Compound & Symmetry & Method & Result \\
\hline
KZnSO4F & C2/c & SevenNet-l3i5 (machine-learned potential) & cell volume V 443.1 Å³; number of atoms in the cell 32 \\
hcp Dy & P63/mmc & r2SCAN+D3 & cell volume V 63.06 Å³; number of atoms in the cell 2; volume per atom 31.53 Å³ \\
Ca4SbI5 & I4/mmm & PET-OMAD-S+D3(BJ) (machine-learned potential) & cell volume V (20 atoms) 748.8 Å³ \\
4H-SiC & P63mc & GFN1-xTB (tight binding) & cell volume V 90.36 Å³; number of atoms in the cell 8; volume per atom 11.30 Å³ \\
In2GaSb2As & P3m1 & LDA & cell volume V 179.3 Å³; number of formula units Z 1 \\
AlIn3N4 & Amm2 & HSE & cell volume V 235.2 Å³; number of atoms in the cell 16 \\
Y2AlN3 & I4/mmm & GGA-PBE & cell volume V (12 atoms) 157.5 Å³ \\
Ba2B10O17 & P-1 & vdW-DF-cx & cell volume V (58 atoms) 614.8 Å³ \\
La3Ag3Bi4 & I-43d & r²SCAN & cell volume V 1130 Å³; number of atoms in the cell 40 \\
ScAl4N5 & I-4m2 & MACE-MPA-0 (machine-learned potential) & cell volume V 228.5 Å³; number of atoms in the cell 20; volume per atom 11.42 Å³ \\
barium chlorate & Fdd2 & r²SCAN & cell volume V 1223 Å³; number of formula units Z 8 \\
ordered W0.2Mo0.8 & C2/m & r²SCAN & cell volume V (10 atoms) 157.0 Å³ \\
AlB2-type yttrium diboride & - & r²SCAN & cell volume V (3 atoms) 36.44 Å³ \\
Tl3InTiGeO10 & Pmn21 & HSE & cell volume V (Z = 2) 391.0 Å³ \\
Li4PdHgSn2 & P-4m2 & r²SCAN & cell volume V (Z = 1) 139.2 Å³ \\
In6NP3As2 & Pm & MACE-MPA-0+D3(BJ) (machine-learned potential) & cell volume V (Z = 1) 294.4 Å³ \\
RbLuHfO4 & Pmma & HSEsol & cell volume V 245.4 Å³; number of atoms in the cell 14 \\
In2AuSb & F-43m & r²SCAN & cell volume V (16 atoms) 391.0 Å³ \\
OsTe2 & Pnnm & r²SCAN & cell volume V 139.4 Å³; number of atoms in the cell 6 \\
Re2SSe2Te & P-1 & PET-OMat-S+D3(BJ) (machine-learned potential) & cell volume V 250.6 Å³; number of formula units Z 2 \\
VGeSn & Fdd2 & GGA-PBEsol & cell volume V 405.4 Å³; number of atoms in the cell 24 \\
CoNi4Si10 & Immm & GGA-PBEsol & cell volume V 385.3 Å³; number of atoms in the cell 30; volume per atom 12.84 Å³ \\
Ni3CuZn4 & I4/mmm & r²SCAN & cell volume V 188.3 Å³; number of formula units Z 2; volume per atom 11.77 Å³ \\
BaSr7Mn4Ge8O4S24 & Cm & r²SCAN & cell volume V 2290 Å³; number of atoms in the cell 96 \\
KMgAs & P4/nmm & PET-OMat-S (machine-learned potential) & cell volume V (Z = 2) 165.1 Å³ \\
Ru2CuAl3 & P4/mmm & TM & cell volume V (6 atoms) 78.58 Å³ \\
silver bismuth sulphide & I41/amd & GGA-PBE & cell volume V (Z = 4) 366.6 Å³ \\
LaRhP & P63/mmc & r²SCAN & cell volume V (Z = 2) 124.0 Å³ \\
CsKNaP & P-3m1 & SevenNet-l3i5 (machine-learned potential) & cell volume V (Z = 2) 279.6 Å³; volume per atom 34.95 Å³ \\
HfV2AlIn3 & Fmm2 & r²SCAN & cell volume V 511.3 Å³; number of formula units Z 4 \\
cesium trifluorozincate & R-3m & GGA-PBE & cell volume V (hexagonal axes, 45 atoms) 789.3 Å³ \\
Sc2AsPO8 & I-4m2 & optB88-vdW & cell volume V 271.0 Å³; number of atoms in the cell 24 \\